{"compound": "trigonal Fe2 Hf1 Pd9", "space_group": "P-3m1", "method": "r2SCAN", "remark": "not the ground state", "cell volume V (Z = 1) [Å³]": 179.0}
{"compound": "rhombohedral B6 In1 P2 Sb5", "space_group": "R3m", "method": "MACE-MPA-0 (machine-learned potential)", "unit cell volume (hexagonal axes) [Å³]": 784.9, "number of formula units Z": 3}
{"compound": "monoclinic Cd1 S4 Se2 Zn5", "space_group": "Cm", "method": "MACE-MPA-0+D3(BJ) (machine-learned potential)", "unit cell volume [Å³]": 513.3, "number of formula units Z": 2}
{"compound": "cubic Ca1 Sr3", "space_group": "Pm-3m", "method": "PBEsol", "conventional cell volume (4 atoms) [Å³]": 195.6, "volume per atom [Å³]": 48.91}
{"compound": "trigonal N3 Sc2 Y1", "space_group": "P-3m1", "method": "WC", "conventional cell volume [Å³]": 72.96, "number of atoms in the cell": 6}
{"compound": "MnHfN2", "space_group": "P2/c", "method": "r2SCAN", "volume of the conventional unit cell [Å³]": 91.84, "number of atoms in the cell": 8, "volume per atom [Å³]": 11.48}
{"compound": "Ti3Co", "space_group": "Immm", "method": "PBEsol", "cell volume V (Z = 2) [Å³]": 114.8}
{"compound": "monoclinic Ge2 S1 Te1", "space_group": "Pm", "method": "PBEsol", "cell volume [Å³]": 96.06, "number of atoms in the cell": 4}
{"compound": "cubic N1 Pa1", "space_group": "Fm-3m", "method": "r2SCAN", "unit cell volume [Å³]": 121.0, "number of atoms in the cell": 8}
{"compound": "rhombohedral Ca1 Mg1 N4 Zr2", "space_group": "R-3m", "method": "r2SCAN", "unit cell volume (hexagonal axes) [Å³]": 296.6, "number of atoms in the cell": 24, "volume per atom [Å³]": 12.36}
{"compound": "orthorhombic La2 Sb1 Te1", "space_group": "Cmme", "method": "r2SCAN+SOC", "volume of the unit cell [Å³]": 1113, "number of atoms in the cell": 32}
{"compound": "rhombohedral Au2 Ba1 Sn1", "space_group": "R-3m", "method": "r2SCAN+SOC", "volume of the conventional unit cell (hexagonal axes) [Å³]": 332.6, "number of formula units Z": 3}
{"compound": "Rb2ZrO2S", "space_group": "Cmcm", "method": "r2SCAN+rVV10", "unit cell volume [Å³]": 543.6, "number of atoms in the cell": 24}
{"compound": "HfCrIr2", "space_group": "P4/mmm", "method": "r2SCAN", "cell volume V (Z = 1) [Å³]": 62.36, "volume per atom [Å³]": 15.59}
{"compound": "monoclinic Ca2 Ge2 Sc3 Si2", "space_group": "P21/c", "method": "PBE", "conventional cell volume (Z = 2) [Å³]": 388.1}
{"compound": "monoclinic Cd1 Se2 Te2 Zn3", "space_group": "Cm", "method": "PBEsol+D3(BJ)", "cell volume V [Å³]": 410.8, "number of formula units Z": 2}
{"compound": "orthorhombic Pb3 Sn1 Te4", "space_group": "Cmmm", "method": "PBEsol", "unit-cell volume [Å³]": 526.0, "number of atoms in the cell": 16, "volume per atom [Å³]": 32.87}
{"compound": "orthorhombic Cl6 Sn2 Sr1", "space_group": "Amm2", "method": "r2SCAN+rVV10", "unit cell volume (36 atoms) [Å³]": 947.5, "volume per atom [Å³]": 26.32}
{"compound": "FrRbK2Cl4", "space_group": "P2/m", "method": "MS1", "unit cell volume [Å³]": 295.3, "number of formula units Z": 1}
{"compound": "tetragonal Au1 In3 Mg12", "space_group": "P4/mmm", "method": "r2SCAN", "cell volume [Å³]": 341.4, "number of atoms in the cell": 16}
{"compound": "monoclinic N2 Nb1 Ta1", "space_group": "P2/m", "method": "LDA", "conventional cell volume (12 atoms) [Å³]": 124.4}
{"compound": "AgCu3Ru2S6", "space_group": "C2/m", "method": "rev-vdW-DF2", "conventional cell volume [Å³]": 465.5, "number of formula units Z": 2}
{"compound": "rhombohedral Hg1 S1 Se1 Zn1", "space_group": "R3m", "method": "r2SCAN+rVV10", "cell volume V (hexagonal axes) [Å³]": 286.9, "number of formula units Z": 3}
{"compound": "orthorhombic Ag1 Cu1 I3 K1", "space_group": "Pmm2", "method": "PBE+D3", "unit-cell volume [Å³]": 205.6, "number of atoms in the cell": 6}